Calculated properties

crystal & symmetry & method & remark & result \\
\hline
MoO(PO4) & P4/n & r2SCAN+U+rVV10 & without scattering by spins & BTE-calculated LTC along the a axis at 300 K using r2SCAN+U 13.10 W/m·K; lattice thermal conductivity along the b axis at 300 K (BTE, r2SCAN+U) 13.10 W/m·K; phonon thermal conductivity in the c direction at 300 K from the BTE with r2SCAN+U force constants 5.72 W/m·K; average κ_L at 300 K without isotope scattering (r2SCAN+U, phonon BTE) 10.81 W/m·K; largest eigenvalue of κ_lat (r2SCAN+U, phonon BTE, T = 300 K) 13.10 W/m·K \\
double perovskite La2MgZrO6 & - & r2SCAN+U & - & BTE-calculated LTC along the a axis at 300 K using r2SCAN+U 4.08 W/m·K; lattice thermal conductivity along the b axis at 300 K (BTE, r2SCAN+U) 3.18 W/m·K; phonon thermal conductivity in the c direction at 300 K from the BTE with r2SCAN+U force constants 3.78 W/m·K; largest eigenvalue of κ_lat (r2SCAN+U, phonon BTE, T = 300 K) 4.08 W/m·K; MFP above which phonons contribute half of κ_L at 300 K from the Boltzmann transport equation with r²SCAN+U 54.2 nm; average κ_L at 300 K without isotope scattering (r2SCAN+U, phonon BTE) 3.65 W/m·K \\